Calculated properties

[r²SCAN+SOC] InSc8ZnZr2 [I4/mmm, no. 139]: volume of the unit cell (Z = 2) = 556.3 Å³
[r²SCAN+U] F4Fe [P21212, no. 18]: volume of the unit cell = 123.1 Å³, number of formula units Z = 2
[MACE-MPA-0 (machine-learned potential)] N2TaTi [Imm2, no. 44]: volume of the unit cell (Z = 4) = 165.5 Å³
[PET-OMat-S (machine-learned potential)] AgScZn4 [P63mc, no. 186]: volume of the unit cell (Z = 2) = 196.7 Å³
[r²SCAN] GaTb2Tc3 [P63/mmc, no. 194]: volume of the unit cell (Z = 4) = 439.0 Å³
[HSE06] Ti2RhPtGa2 [P-6m2]: volume of the unit cell (Z = 1) = 88.50 Å³, volume per atom = 14.75 Å³
[MACE-MPA-0 (machine-learned potential)] CsO8ScTe2 [P-3m1, no. 164]: volume of the unit cell = 265.1 Å³, number of atoms in the cell = 12
[PET-MAD-S 1.6 (machine-learned potential)] AgAu4Sn [C2/m, no. 12]: volume of the unit cell (Z = 2) = 223.0 Å³